Simulation summary

With DFT-r2SCAN, we obtain for BaCuThS4 (space group P21/m) a nearest-neighbour bond length d(Cu–S) of 2.25 angstrom, a nearest-neighbour bond length d(Th–S) of 2.76 angstrom and a nearest-neighbour bond length d(Ba–S) of 3.13 angstrom.
Calculations on K2OsBr4Cl2 (space group C2/m) with r2SCAN+rVV10 yield a nearest-neighbour bond length d(Os–Cl) of 2.30 angstrom, a nearest-neighbour bond length d(Os–Br) of 2.51 angstrom and a nearest-neighbour bond length d(K–Cl) of 3.24 angstrom.
With DFT-r2SCAN, we obtain for Ta3GeC2 (space group P63/mmc) a nearest-neighbour bond length d(Ta–C) of 2.18 angstrom and a nearest-neighbour bond length d(Ta–Ge) of 2.75 angstrom.
With r2SCAN+rVV10, we obtain for intermetallic BaBi (space group C2/m) a closest Bi–Bi contact distance of 3.05 angstrom and a nearest-neighbour bond length d(Ba–Bi) of 3.55 angstrom.